{"formula": "Si1 Sr2", "sg": "Pnma", "xc": "GGA-PBEsol", "shear modulus (Hill average) [GPa]": 18.43, "Young's modulus (Hill average) [GPa]": 46.10, "Poisson's ratio (Hill average)": 0.250, "longitudinal speed of sound in a polycrystal [km/s]": 3.966, "transverse speed of sound in a polycrystal [km/s]": 2.289}
{"formula": "Hf1 Ni9 Ti2", "sg": "Cmcm", "xc": "r²SCAN", "formation energy [eV/atom]": -0.47}
{"formula": "Hg5Cl4", "sg": "C2/m", "xc": "r²SCAN", "volume [Å³/atom]": 28.5}
{"formula": "Tl2O", "sg": "R-3m", "xc": "r2SCAN+rVV10", "calculated least direct gap [eV]": 0.94}